DFT results

According to r²SCAN, Y4SiO8 (space group C2/m, #12) has a mass density of 4.783 g/cm³, a mean nearest-neighbor separation of 2.026 Å, a lattice parameter a of 13.71 Å, a lattice parameter b of 3.329 Å, a unit-cell parameter c of 9.832 Å and a ∠(a, c) of the conventional cell of 127.7 °. According to PBEsol, CaAgZnAl2 (space group Imm2) has a mass density of 4.540 g/cm³, a mean nearest-neighbor separation of 2.659 Å, a lattice parameter a of 4.108 Å, a lattice parameter b of 4.185 Å, a unit-cell parameter c of 11.37 Å and an average distance from the Ca site to its 16 nearest neighbors of 3.352 Å. According to r²SCAN+rVV10, Rb5S3F (space group P4/ncc, #130) has a mass density of 3.36 g/cm³ and an atomization energy per atom of 3.13 eV/atom. According to r²SCAN, Sr4PbTi3O12 (space group Cm, #8) has a mass density of 5.89 g/cm³, an energy above the convex hull of competing phases of 27 meV atom⁻¹ and an atomization energy per atom of 5.95 eV/atom. At the r²SCAN+rVV10 level, BaCaSi (space group P4/nmm, #129) shows a mass density of 3.42 g/cm³, an energy above the convex hull of competing phases of -36 meV atom⁻¹ and an atomization energy per atom of 3.64 eV/atom. According to r²SCAN, MgReS4 (space group Cmmm, #65) has a mass density of 4.649 g/cm³, a mean nearest-neighbor separation of 2.363 Å, a lattice parameter a of 8.086 Å, a lattice parameter b of 8.406 Å, a unit-cell parameter c of 3.560 Å and an average distance from the Mg site to its 6 nearest neighbors of 2.529 Å. According to r²SCAN+rVV10, LiBiTe2 (space group R-3m, #166) has a mass density of 6.68 g/cm³, an energy above the convex hull of competing phases of 6 meV atom⁻¹ and an atomization energy per atom of 2.90 eV/atom. According to r²SCAN, In3AlAsSb3 (space group Pm, #6) has a mass density of 5.272 g/cm³, a mean nearest-neighbor separation of 2.675 Å, a lattice parameter a of 7.750 Å, a lattice parameter b of 4.496 Å, a unit-cell parameter c of 7.783 Å and a ∠(a, c) of the conventional cell of 109.5 °. According to r²SCAN+U, MgFe4O5 (space group P-1, #2) has a mass density of 5.38 g/cm³ and an energy above the convex hull of competing phases of 23 meV atom⁻¹. According to r²SCAN, CdSiN2 (space group Pna21, #33) has a mass density of 5.91 g/cm³, an energy above the convex hull of competing phases of 17 meV atom⁻¹ and an atomization energy per atom of 4.55 eV/atom. According to r²SCAN, LiPd7 (space group Fm-3m, #225) has a mass density of 10.70 g/cm³, an energy above the convex hull of competing phases of -18 meV atom⁻¹, an atomization energy per atom of 3.95 eV/atom and an electronic DOS g(EF) of 1.12 per eV per atom. At the r²SCAN level, Pb6SnO8 (space group Fm-3m, #225) shows a mass density of 9.115 g/cm³, a mean nearest-neighbor separation of 2.359 Å, a lattice parameter a of 10.28 Å and an average distance from the Pb site to its 6 nearest neighbors of 2.596 Å.